Computed values

- In2Sb in P-3m1: DFT (PBEsol) ρ_calc 6.92 g/cm³, DOS(EF) 0.44 per eV per atom
- O1-CoO2 in P-3m1, sheet, 4 layers: rev-vdW-DF2 cleaving energy 0.38 J m-2